DFT results

Compound & Space group & Functional & Result \\
\hline
CrMgSF$_{5}$ & #1 & r2SCAN+U shifted to the HSE06 gap & refractive index at long wavelengths 1.50; electronic permittivity 2.26; refractive index at 589 nm 1.54; birefringence at long wavelengths 0.189; birefringence at 589 nm 0.225; onset of direct absorption at 1 per μm 2.67 eV \\
Zr$_{3}$NiTe$_{6}$ & #162 & DFT-r2SCAN & density 6.75 g/cm³; cohesive energy 4.43 eV/atom; states at Fermi level 0.47 per eV per atom \\
EuSbO$_{4}$ & #14 & DFT-r2SCAN & bulk over shear modulus 2.30; longitudinal sound speed 5.78 km/s; transverse sound speed 3.03 km/s; mean sound speed 3.39 km/s; Debye temperature 430 K; minimum lattice thermal conductivity 1.2 W/(m K) \\
RhV$_{5}$Si$_{2}$ & #115 & DFT (LDA) & theoretical band gap 0.00 eV \\
PtRh$_{2}$Ru$_{2}$ & #164 & DFT-r2SCAN & shear modulus 151 GPa; Young's modulus 387 GPa; Poisson ratio 0.28; density 14.3 g/cm³; hydrostatic bulk modulus 296 GPa; universal anisotropy index 0.29 \\
IrNiMg & #74 & r2SCAN+rVV10 & density 10.63 g/cm³; energy above competing phases 18 meV/atom; cohesive energy 5.01 eV/atom; states at Fermi level 0.70 per eV per atom \\
Ba$_{8}$Al$_{10}$O$_{41}$B$_{12}$ & #2 & r2SCAN shifted to the HSE06 gap & refractive index at long wavelengths 1.64; electronic permittivity 2.70; refractive index at 589 nm 1.66; birefringence at long wavelengths 0.042; birefringence at 589 nm 0.044; Abbe number 68 \\
PuLaO$_{2}$Br$_{2}$ & #99 & r2SCAN+rVV10 & magnetisation 0.47 T \\